crystal & space group & method & result \\
\hline
RbAuH$_2$I$_4$ & I222 & HSE06 & volume of the unit cell 573.6 Å³; number of formula units Z 2 \\
TaWN2 & Pmm2 & PBE & volume of the unit cell (4 atoms) 42.58 Å³ \\
Cr5O12 & Pbcn & r2SCAN+U & volume of the unit cell (68 atoms) 808.5 Å³ \\
NaNi$_7$Mo$_8$O$_{32}$ & P1 & r²SCAN & volume of the unit cell (48 atoms) 511.2 Å³ \\
Ti$_2$Cu$_2$Au & P4/mbm & r²SCAN & volume of the unit cell 147.4 Å³; number of atoms in the cell 10 \\
KRh$_2$As$_2$ & I4/mmm & r²SCAN & volume of the unit cell (Z = 2) 214.5 Å³; volume per atom 21.45 Å³ \\
Sc6AlIn3N10 & Amm2 & PBE & volume of the unit cell 470.8 Å³; number of formula units Z 2; volume per atom 11.77 Å³ \\
MgZnSe$_2$ & P1 & PET-MAD-S 1.6 (machine-learned potential) & volume of the unit cell 196.2 Å³; number of formula units Z 2; volume per atom 24.53 Å³ \\
Y$_3$GeN$_2$ & C2/m & r²SCAN & volume of the unit cell 426.2 Å³; number of formula units Z 4 \\
LaScWO6 & P312 & GAM & volume of the unit cell 128.5 Å³; number of formula units Z 1; volume per atom 14.28 Å³ \\
Sc$_2$GeMoO$_8$ & I-4 & PET-MAD-S 1.6 (machine-learned potential) & volume of the unit cell 254.0 Å³; number of formula units Z 2; volume per atom 10.58 Å³ \\
lead metastannate & R3m & HSE06 & volume of the unit cell (hexagonal axes) 206.9 Å³; number of formula units Z 3; volume per atom 13.79 Å³ \\
calcium metavanadate & C2/m & r²SCAN & volume of the unit cell (Z = 2) 255.2 Å³; volume per atom 14.18 Å³ \\
Mn7Br13 & P3 & r2SCAN+U+rVV10 & volume of the unit cell (20 atoms) 540.4 Å³ \\
CdSiBr$_6$ & R-3 & AM05 & volume of the unit cell (hexagonal axes, Z = 3) 659.2 Å³ \\
InBAs2 & R3m & LDA & volume of the unit cell (hexagonal axes, 12 atoms) 239.4 Å³; volume per atom 19.95 Å³ \\
PdAg$_2$F$_5$ & C2/m & SevenNet-l3i5 (machine-learned potential) & volume of the unit cell 243.7 Å³; number of atoms in the cell 16 \\
Zr$_2$PS$_2$ & C2/m & HSE06+D3(BJ) & volume of the unit cell 196.4 Å³; number of formula units Z 2 \\
NbRuB$_3$ & Cmcm & r²SCAN & volume of the unit cell 188.4 Å³; number of atoms in the cell 20 \\
CsVSe$_3$ & C222$_1$ & LDA & volume of the unit cell (Z = 4) 507.8 Å³ \\
CsMnVO4 & R-3m & r2SCAN+U & volume of the unit cell (hexagonal axes) 856.4 Å³; number of formula units Z 6; volume per atom 20.39 Å³ \\
CoRu2Au & P4/mmm & PBEsol & volume of the unit cell 53.74 Å³; number of atoms in the cell 4 \\
La2YO3 & P-3m1 & r²SCAN & volume of the unit cell 95.82 Å³; number of formula units Z 1 \\
WMoS$_2$Te$_2$ & P-6m2 & PBE+D3(BJ) & volume of the unit cell (6 atoms) 123.0 Å³ \\